DFT results

Calculations on Ba3ZrTi2O9 [P4mm] (at 15 GPa) with rVV10 yield a computed smallest direct gap of 2.042 eV.

With r²SCAN, we obtain for CdCuPd2 [Fm-3m] a density of 10.69 g/cm³, a cohesive energy of 3.58 eV/atom and a states at Fermi level of 0.188 per eV per atom.

With HSE, we obtain for ErI3 [R-3] (remark: 4f levels left out) a computed band gap of 3.7 eV.

Calculations on CdNi3N [Pm-3m] (ε_biax = +3% in the (001) plane, all other strains zero) with GGA-PBEsol yield a resistivity times mean free path, ρλ (along c) of 13.03 10⁻¹⁶ Ω m², an energy relative to the unstrained cell of 27.10 meV/atom and a mean in-plane stress, positive in tension of 12.04 GPa.

Calculations on HfHgO3 [R-3c] with r²SCAN yield a shear modulus of 77 GPa and a Young's modulus of 204 GPa.

With r²SCAN, we obtain for TlAgHfTe3 [P21/m] a static dielectric constant of 28.

Calculations on Y4B5F4 [Amm2] with r²SCAN yield a formation energy of -2.2 eV per atom.

With r2SCAN+U, we obtain for NpMnF6 [Fm-3m] a magnetisation of 0.00 T.